Calculated properties

Formula  Space group  Case  Method  Remark  Result
Ba2Pt5P  I4mm  -  r2SCAN  -  reflectance at 450 nm 46 %; reflectance at 550 nm 48 %; reflectance at 633 nm 50 %; reflectance at 650 nm 49 %
Yb3Si5  P-62m  -  r2SCAN  metallic, and in good metals electrons carry most of the heat  ratio of bulk to shear moduli (K/G) 0.93; speed of longitudinal sound waves 4.10 km/s; shear wave velocity 2.72 km/s; average sound speed v_avg 2.98 km/s; characteristic Debye temperature Θ 328 K; κph,min 0.73 W m-1 K-1
Hf6Fe5Ga  Immm  -  r2SCAN  -  density of states at the Fermi level 0.45 per eV per atom
Ba2RhTeO6  R-3m  free carriers (electrons)  HSE06+SOC  -  thermoelectric power at 300 K and a carrier density of 1e+18 cm⁻³ -671 uV/K; thermoelectric power at 300 K and a carrier density of 1e+19 cm⁻³ -473 uV/K; thermoelectric power at 300 K and a carrier density of 1e+20 cm⁻³ -279 uV/K; thermoelectric power at 300 K and a carrier density of 1e+21 cm⁻³ -99 uV/K
amorphous Fe55Co34Ta11  -  -  r2SCAN  a learned potential made the glass; some cells are partly ordered  harmonic cV at 500 K 0.342 J/g·K; harmonic cV at 600 K 0.345 J/g·K
La2AgIn3  Cm  -  SG4  -  mean atomic volume 26.3 Å³/atom
V3Nb2Al  P4/mmm  -  r2SCAN  -  D_calc 6.628 g/cm3; average distance from each atom to its closest neighbor 2.697 Å; a-axis length 3.205 Å; lattice parameter c 8.915 Å; mean distance between the niobium site and the 14 closest atoms 2.900 Å
B2Al8P2SbAs7  Pm  -  r2SCAN  -  mean shortest distance from Sb to any other atom 2.257 Å; mean shortest distance from As to any other atom 2.347 Å